Simulation summary

Calculations on n-type carriers in As2K2Si (space group Ibam) with HSE06 with spin–orbit coupling yield a max. power factor/τ (T = 300 K) of 8.9 ×10¹⁰ W/(m K² s), a max. power factor/τ (T = 600 K) of 26 ×10¹⁰ W/(m K² s) and a max. power factor/τ (T = 900 K) of 45 ×10¹⁰ W/(m K² s). Calculations on n-type carriers in monoclinic copper germanium sulphide (space group Cc) with HSE06 with spin–orbit coupling yield a max. power factor/τ (T = 300 K) of 7.2 ×10¹⁰ W/(m K² s), a max. power factor/τ (T = 600 K) of 19 ×10¹⁰ W/(m K² s) and a max. power factor/τ (T = 900 K) of 29 ×10¹⁰ W/(m K² s).